Compound  Symmetry  Method  Result
cubic Mo1 Nb2 Ti1  F4̄3m  DFT-r2SCAN  cell volume 270.6 Å³; number of atoms in the cell 16
orthorhombic Fe1 Nd3 O6  Cmc2₁  r²SCAN+U  cell volume 600.8 Å³; number of formula units Z 4; volume per atom 15.02 Å³